Calculated properties

r2SCAN+D3(BJ) predicts that InGaAl4Sb2As4 [Cm] (remark: doubtful: it includes the strain energy of another functional's geometry) has a mixing energy relative to InGaAl$_4$Sb$_6$ and InGaAl$_4$As$_6$ in the Cm structure of 25.98 meV atom⁻¹.